DFT results

Q: What does DFT-HSE06 give for antisite P on the In sublattice adjacent to a Cd atom occupying an In lattice site in zinc-blende indium phosphide?
A: The binding energy ((Cd_{In}-P_{In}) (q = +1) formed from Cd_{In} (q = -1) + P_{In} (q = +2), isolated defects minus complex) is 0.63 eV, the binding energy ((Cd_{In}-P_{In}) (q = 0) formed from Cd_{In} (q = -1) + P_{In} (q = +1), isolated defects minus complex) is 0.40 eV and the binding energy ((Cd_{In}-P_{In}) (q = -1) formed from Cd_{In} (q = -1) + P_{In} (q = 0), isolated defects minus complex) is 0.17 eV.

Task: estimate the DFT-HSE06 result for a Sc atom occupying a Hf lattice site adjacent to an In atom occupying a Hf lattice site in monoclinic hafnium oxide.
Answer: binding energy ((In_{Hf}-Sc_{Hf}) (q = 0) formed from In_{Hf} (q = 0) + Sc_{Hf} (q = 0), isolated defects minus complex) 0.20 eV, binding energy ((In_{Hf}-Sc_{Hf}) (q = -1) formed from In_{Hf} (q = 0) + Sc_{Hf} (q = -1), isolated defects minus complex) 0.17 eV and binding energy ((In_{Hf}-Sc_{Hf}) (q = -2) formed from In_{Hf} (q = -1) + Sc_{Hf} (q = -1), isolated defects minus complex) -0.17 eV

Task: estimate the PBE0 result for La on Hf's site next to P on Si's site in HfSiO4 (I41/amd).
Answer: binding energy ((La_{Hf}-P_{Si}) (q = +1) formed from La_{Hf} (q = 0) + P_{Si} (q = +1), isolated defects minus complex) 0.04 eV, binding energy ((La_{Hf}-P_{Si}) (q = 0) formed from La_{Hf} (q = -1) + P_{Si} (q = +1), isolated defects minus complex) 0.52 eV and binding energy ((La_{Hf}-P_{Si}) (q = -2) formed from La_{Hf} (q = -1) + P_{Si} (q = -1), isolated defects minus complex) 0.12 eV

Q: What does DFT-r2SCAN give for P on C's site next to a vacancy of C in 4H-SiC (P63mc)?
A: The binding energy ((P_{C}-V_{C}) (q = +3) formed from P_{C} (q = +1) + V_{C} (q = +2), isolated defects minus complex) is -0.50 eV, the binding energy ((P_{C}-V_{C}) (q = +2) formed from P_{C} (q = +1) + V_{C} (q = +1), isolated defects minus complex) is 0.26 eV, the binding energy ((P_{C}-V_{C}) (q = +1) formed from P_{C} (q = +1) + V_{C} (q = 0), isolated defects minus complex) is 1.03 eV and the binding energy ((P_{C}-V_{C}) (q = -1) formed from P_{C} (q = +1) + V_{C} (q = -2), isolated defects minus complex) is 2.00 eV.

Q: What does DFT-r2SCAN give for O at an interstitial site adjacent to a B atom occupying a Si lattice site in β-silicon nitride (P6_3/m) (remark: B_Si–O_i(+1) can rearrange into a lower defect; B_Si–O_i can rearrange into a lower defect)?
A: The binding energy ((B_{Si}-O_{i}) (q = +1) formed from B_{Si} (q = 0) + O_{i} (q = +1), isolated defects minus complex) is 1.46 eV.

Task: estimate the DFT-HSE06 result for Sb on Si's site next to a vacancy of Si in diamond cubic Si (Fd-3m) (remark: the host may rearrange around v_Si(-2)).
Answer: binding energy ((Sb_{Si}-V_{Si}) (q = -1) formed from Sb_{Si} (q = +1) + V_{Si} (q = -2), isolated defects minus complex) 1.65 eV and binding energy ((Sb_{Si}-V_{Si}) (q = -2) formed from Sb_{Si} (q = +1) + V_{Si} (q = -2) + e⁻, isolated defects minus complex) 1.67 eV

Task: estimate the DFT-HSE06 result for a N monovacancy adjacent to an Al atom occupying a Ga lattice site in wurtzite gallium nitride (P6_3mc).
Answer: binding energy (Fermi level at the valence band maximum, isolated defects minus complex) -0.15 eV, binding energy (Fermi level in the middle of the gap, isolated defects minus complex) -0.34 eV, binding energy (Fermi level at the conduction band minimum, isolated defects minus complex) -0.43 eV and binding energy (neutral pair from neutral constituents, isolated defects minus complex) -0.43 eV

Task: estimate the DFT-r2SCAN result for a Mg atom occupying an Al lattice site adjacent to a Hf atom occupying an Al lattice site in corundum (alumina).
Answer: binding energy ((Hf_{Al}-Mg_{Al}) (q = 0) formed from Hf_{Al} (q = +1) + Mg_{Al} (q = -1), isolated defects minus complex) 0.58 eV, binding energy ((Hf_{Al}-Mg_{Al}) (q = -1) formed from Hf_{Al} (q = 0) + Mg_{Al} (q = -1), isolated defects minus complex) 0.11 eV and binding energy ((Hf_{Al}-Mg_{Al}) (q = -2) formed from Hf_{Al} (q = -1) + Mg_{Al} (q = -1), isolated defects minus complex) -0.14 eV

Q: What does DFT-HSE06 give for a Li atom occupying a Zn lattice site adjacent to an Al atom occupying a Zn lattice site in InGaZnO4 (IGZO) (P2/m) (compositionally ordered alloy)?
A: The binding energy (Fermi level at the valence band maximum, isolated defects minus complex) is -0.10 eV, the binding energy (Fermi level in the middle of the gap, isolated defects minus complex) is 0.47 eV, the binding energy (Fermi level at the conduction band minimum, isolated defects minus complex) is 0.47 eV and the binding energy (neutral pair from neutral constituents, isolated defects minus complex) is 2.86 eV.

Task: estimate the PBE0 result for a Si atom occupying a Zr lattice site adjacent to a La atom occupying a Zr lattice site in monoclinic zirconia (remark: the host may rearrange around La_Zr–Si_Zr(+1)).
Answer: binding energy ((La_{Zr}-Si_{Zr}) (q = +1) formed from La_{Zr} (q = 0) + Si_{Zr} (q = +1), isolated defects minus complex) 0.87 eV

Task: estimate the DFT-HSE06 result for a N atom occupying an O lattice site adjacent to a Ge atom occupying an In lattice site in bixbyite indium oxide.
Answer: binding energy (Fermi level in the middle of the gap, isolated defects minus complex) 0.42 eV, binding energy (Fermi level at the conduction band minimum, isolated defects minus complex) 0.60 eV and binding energy (neutral pair from neutral constituents, isolated defects minus complex) 1.28 eV